Simulation summary

Sn2SbSe3 (space group Immm) by r2SCAN+rVV10 -> Im ε_inter at ħω = 3 eV 13, Im ε_inter at ħω = 5 eV 3.3
dysprosium oxysulfate (space group C2/c) by r²SCAN -> mass-specific isochoric heat capacity at 298 K 0.346 kJ/(kg K)
Fe7CoN2 (space group I4/mmm) by r²SCAN (remark: doubtful: two programs disagree under PBEsol) -> average DOS within approximately ±0.2 eV of the Fermi level 0.737 states/eV per atom
2H-ScCuO2, +2.4% [1-100]/[11-20] shear strain by HSE -> calculated Eg 3.67 eV [experiment: unstrained ScCuO2 (phase not stated): optical gap = 3.3 eV]
Fm-3m BaS(100) on Fm-3m MnO(100) by r2SCAN+rVV10 with HSE06 band edges -> valence band offset ΔEv (positive if lower in MnO) -0.864 eV, conduction band offset ΔEc (positive if lower in MnO) -0.809 eV
CsTlCoCl6 (space group C2) by HSE -> maximum absolute local magnetic moment on Co (atomic-sphere integration) 2.69 μB
TiRuIrIn (space group F-43m), 99Ru Mössbauer spectrum by r²SCAN -> Ru isomer shift relative to Ru metal -0.52 mm/s, Mössbauer quadrupole coupling of ruthenium 0.00 mm/s
Sr5Mo2N7 (space group P-1), Si on N's site, site 2i at 0.03 0.55 0.82 by r2SCAN with HSE06 band edges -> ZPL (e⁻ capture at q = 0) 1.24 eV, relaxation energy for electron capture in charge state 0 0.39 eV, avg. phonon energy (e⁻ capture at q = 0) 65 meV, Huang–Rhys factor (lower bound) for electron capture in the 0 charge state 5.9, classical barrier height Eb for radiationless electron capture at defect charge 0 0.47 eV, PL peak position for radiative electron capture by the 0 charge state 0.85 eV
Zr3Ni (space group P4/mmm) by GGA-PBEsol -> lowest optical-branch frequency at the BZ center (negative for an imaginary mode) 106.8 cm^-1, ρab (phonon-limited, 300 K) 40.92 micro-ohm cm, phonon contribution to the c-axis resistivity at 300 K 46.51 micro-ohm cm, electron-phonon coupling strength λ 0.762, electron mean free path at 300 K 3.319 nm
V4SiTe4S4 (space group F-43m) by r²SCAN -> bulk elastic modulus 42 GPa
Pd8In2P (space group Immm) by r²SCAN -> average interband ε₂ between 800 and 2500 nm 38
MgS0.875Se0.125/MgS heterojunction, strained to ZnSe (001) by HSE06 with spin–orbit coupling -> conduction band offset ΔEc (positive if lower in MgS0.875Se0.125) 0.047 eV, valence band offset ΔEv (positive if lower in MgS) 0.257 eV, calculated bandgap of MgS0.875Se0.125 4.234 eV, calculated bandgap of MgS 4.539 eV
Y3Pd3Cu (space group Imm2) by r²SCAN -> Vzz at the Cu nucleus 5.90 ×10²¹ V/m², η of the EFG at Cu 0.33, Cu quadrupolar coupling constant CQ (absolute value) 31.4 MHz, highest NQR transition frequency for Cu 16.0 MHz
SrAg2SiS3Se (space group P1) by HSE -> electron band mass 0.24 m₀
Y3PtAl3Si2 (space group P-62m) by r²SCAN -> real part ε1 of the complex permittivity for 633 nm light 8.8, imaginary part of the relative permittivity at 633 nm 21
C6H6Br2N2O (space group P-1) by DD-RSH-CAM -> calculated Eg 5.39 eV
CsGaPH (space group P3m1) by LDA (remark: without LO-TO splitting) -> ω_max(Γ) 1677 cm^-1
MgRu2P (space group Cmcm) by r²SCAN -> shear modulus 89.5 GPa, Young modulus 226 GPa, Poisson's ratio 0.27, mass per unit volume 7.48 g cm⁻³, bulk modulus (K) 156 GPa, Ranganathan–Ostoja-Starzewski anisotropy index 0.40
Ti2Ir3Al2 (space group R-3m) by r²SCAN -> electronic density of states N(EF) with SO coupling 0.39 per eV per atom, atomisation energy per atom including spin-orbit effects 6.04 eV/atom
Ni2InAs (space group Pbcm) by r²SCAN -> elastic modulus c44 79.1 GPa, elastic modulus c55 66.6 GPa, elastic modulus c66 32.3 GPa
ordered W0.5Mo0.5Se0.75Te1.25 (space group Cm), pressurized to 4 GPa by HSE -> calculated Eg 0.98 eV
Sn (100)/SrO-terminated SrTiO3 (001) interface by r2SCAN+rVV10 -> film–substrate separation 2.80 Å
zircon-type ScAsO4 (space group I41/amd), interstitial Sc by r2SCAN with HSE06 band edges -> (3+/+) defect level above the top of the valence band 3.10 eV, (3+/+) defect level below the bottom of the conduction band 2.90 eV, (+/-) defect level above the top of the valence band 4.29 eV, (+/-) defect level below the bottom of the conduction band 1.71 eV
Cu3P4S3Br3 (space group Pnma), H_{i} by r2SCAN with HSE06 band edges -> number of unpaired electrons per defect of charge +1 0.00, number of unpaired electrons per defect of charge 0 1, number of unpaired electrons per defect of charge -1 0.00